- Zr2Mn3Ni [P63/mmc]: r2SCAN total spin moment per formula unit 7.82 μB
- Zr2VNi4Si4 [Imm2]: WC (remark: another spin order may be lower) total spin moment per formula unit 0.84 μB